Simulation summary

Within r2SCAN+rVV10, rubidium sodium gold oxide (RbNaAu2O4) (#65) is found to have a formation energy from the elements of -0.9 eV per atom.
Within PET-OMat-S (machine-learned potential), CoRuAl2 (P4/mmm) (1 + 1 superlattice) is found to have a formation energy from the elements of -0.6 eV per atom.
Within HSE06 hybrid DFT, rubidium copper mercury fluoride (RbCuHgF6) (#216) is found to have a formation energy from the elements of -1.8 eV per atom.
Within r2SCAN meta-GGA, LiLuF4 (lutetium lithium fluoride) (#88) is found to have a formation energy from the elements of -4.0 eV per atom.
Within r2SCAN, tantalum-doped WS2 with a dopant concentration of 10^20.55 cm⁻³, grown at 1100 °C and anion share 0.3 is found to have a decimal logarithm of the hole number density per cubic centimetre of 20.55 and a dopant supersaturation of -0.203 eV.
sodium copper iron oxide (NaCuFe2O4) (#164) was studied in r2SCAN+U, where its formation energy from the elements equals -1.5 eV per atom.
TaMoTcTe6 (P1) was studied in r2SCAN+rVV10, where its magnetization M equals 0.0 μB/atom.
Within GGA-PBEsol, the (11-20) surface of AsGaInSb (#156) (6.6 Å film) is found to have a conduction band minimum below the vacuum level of 4.2 eV.
Within GGA-PBEsol, lanthanum rhodium silicide (LaRh2Si2) (#139) is found to have an atomic volume of 17 A^3/atom.
Experiment gives LiBeF3 (phase not stated) a formation enthalpy of -394.8 kcal/mol (298 K). Within r2SCAN0, LiBeF3 (lithium trifluoroberyllate) (#14) is found to have a formation energy from the elements of -3.5 eV per atom.
Within r2SCAN meta-GGA, CrB-type GeY (#63) is found to have a smallest principal plasma frequency of 2.02 eV, a largest principal value of the plasma frequency tensor of 5.71 eV, an rms group velocity of electrons at the Fermi energy of 5.50 10⁵ m/s, a resistivity–mean free path product of 18.4 10⁻¹⁶ Ω m², a ρ0λ along the optimal transport axis of 8.3 10⁻¹⁶ Ω m² and a worst-axis ρλ product of 69.8 10⁻¹⁶ Ω m².
Within r2SCAN meta-GGA, double perovskite Ba2MgO6U is found to have a density of 7.12 g cm⁻³, a decomposition energy ΔEd (compound minus competing phases) of -18 meV per atom and a crystal binding energy relative to isolated atoms of 6.14 eV per atom.
Experimentally, unstrained CaS (NaCl type, Fm-3m) has a band gap of 4.43 eV (single crystal, 2 K, indirect, X conduction band to Gamma valence band). Within PBE0, rock-salt calcium monosulfide (-1.5% biaxial strain in the (001) plane) is found to have a calculated VBM–CBM gap of 4.2 eV.
Within GGA-PBE, intermetallic Cr2PtAu (#47) is found to have a magnetization M of 0.0 μB/atom.
cesium sodium tantalum telluride (Cs2NaTaTe4) (#5) was studied in r2SCAN+rVV10, where its magnetization M equals 0.0 μB/atom.
gallium aluminum nitride (GaAl3N4) (#121) (-4.5% biaxial strain in the (100) plane) was studied in GLLB-SC (remark: doubtful), where its directionally averaged hole effective mass (harmonic mean) equals 0.573 m₀.
Within a learned potential, harmonic, on a structure that the potential relaxed and DFT didn't, calcium silver arsenide (CaAg2As2) (#139) (element: Ca) is found to have a lowest Γ-point optical phonon frequency from a machine-learned potential (negative if imaginary) of 36 1/cm, a maximum phonon frequency at Γ from a machine-learned interatomic potential (no NAC) of 222 1/cm, a lowest cell-doubling zone-boundary phonon frequency (MLIP, imaginary modes shown as negative) of -7 1/cm, a frequency of the most unstable phonon mode with a machine-learned interatomic potential (negative, or 0 if all modes are stable) of -25 1/cm and a highest phonon wavenumber calculated with a machine-learning force field of 222 1/cm.
In the lab, unstrained InP (zinc blende, F-43m) shows a band gap of 1.34 eV (300 K). Within HSE06@PBE, ZB indium monophosphide (-1% biaxial strain in the (111) plane) is found to have a calculated minimum direct band gap of 1.373 eV.
Within GGA-PBEsol, D022-TiGa3 (I4/mmm) is found to have a bulk modulus B of 114 GPa.
potassium sodium iodide (K3NaI4) (#221) was studied in PET-OMAD-S (machine-learned potential), where its formation energy from the elements equals -1.5 eV per atom.
Within r2SCAN meta-GGA, lithium ruthenium silicide (Li2RuSi) (#166) is found to have a formation energy from the elements of -0.4 eV per atom.
Within r2SCAN meta-GGA, SrB2O4 (strontium metaborate) (#82) is found to have a magnetization M of 0.0 μB/atom.
Within r2SCAN with independent particles and HSE06's gap, at long wavelengths, CdSe3Si (#122) is found to have a zero-frequency birefringence at the independent-particle level of 0.061 and an index of refraction n(λ → ∞) at the independent-particle level of 2.44.
Within r2SCAN+rVV10, As2Cl12Mg3 (#143) is found to have a density of 2.41 g cm⁻³, a decomposition energy ΔEd (compound minus competing phases) of 21 meV per atom and a crystal binding energy relative to isolated atoms of 3.19 eV per atom.
Within r2SCAN+U, NiO5SiTi (#9) is found to have a density of 3.98 g cm⁻³.
Within r2SCAN+U, cesium barium vanadium fluoride (Cs2Ba2V3F12) (#164) is found to have a max. atomic moment of 2.23 Bohr magnetons, a μ_0M_s of 0.00 T and an energy gain of the FM state over the most stable alternative spin configuration of -75.4 meV per magnetic atom.
cubic perovskite caesium cadmium fluoride (#221) (+1% biaxial strain in the (001) plane) was studied in r2SCAN meta-GGA, where its calculated VBM–CBM gap equals 4.0 eV.
potassium beryllium telluride (K2BeTe2) (#72) was studied in r2SCAN+rVV10, where its calculated Kane parameter Ep for the transition across the lowest direct bandgap equals 0.18 eV.
Within r2SCAN meta-GGA, AuO2 (P2/m) is found to have a density of 9.79 g cm⁻³, a decomposition energy ΔEd (compound minus competing phases) of 229 meV per atom and a crystal binding energy relative to isolated atoms of 2.93 eV per atom.
tungsten vanadium silicide (WVSi4) (#123) was studied in PET-OMAD-S (machine-learned potential), where its Hill-averaged shear modulus GH equals 152.7 GPa, its Young's modulus E in the Hill approximation equals 363.0 GPa, its single-crystal elastic constant C11 equals 329.7 GPa, its single-crystal elastic constant C12 equals 134.6 GPa, its single-crystal elastic constant C13 equals 93.15 GPa and its single-crystal elastic constant C33 equals 454.6 GPa.
K2S (dipotassium monosulfide) (#225) was studied in HSE06@PBE, where its calculated minimum direct band gap equals 3.615 eV.
C2CaLiN (#12) (no spin) was studied in r2SCAN meta-GGA, where its atomic volume equals 12 A^3/atom.